{"compound": "α-NbO2", "method": "PET-OMat-S (machine-learned potential)", "unit cell volume (Z = 32) [Å³]": 1178}
{"compound": "Nb3Sb2Te5", "space_group": "I-43m", "method": "r2SCAN+rVV10", "unit cell volume [Å³]": 956.4, "number of formula units Z": 4}
{"compound": "Sc2InAlN4", "space_group": "C2/m", "method": "PET-MAD-S 1.6 (machine-learned potential)", "unit cell volume [Å³]": 173.9, "number of formula units Z": 2, "volume per atom [Å³]": 10.87}
{"compound": "Re2MoCs2As3", "space_group": "Amm2", "method": "DFT-PBE", "unit cell volume [Å³]": 902.4, "number of atoms in the cell": 32}
{"compound": "Sn2HgMgAs4", "space_group": "I-4", "method": "r2SCAN+rVV10", "unit cell volume (16 atoms) [Å³]": 442.9}
{"compound": "Ga3Ag2Ta", "space_group": "P4mm", "method": "hybrid DFT (HSE06)", "unit cell volume [Å³]": 103.5, "number of formula units Z": 1}
{"compound": "Ga2Rh4Mg5", "space_group": "P-1", "method": "DFT-PBEsol", "unit cell volume [Å³]": 175.6, "number of formula units Z": 1, "volume per atom [Å³]": 15.96}
{"compound": "wurtzite AlP", "space_group": "P63mc", "method": "SevenNet-0 (machine-learned potential)", "unit cell volume [Å³]": 83.33, "number of formula units Z": 2, "volume per atom [Å³]": 20.83}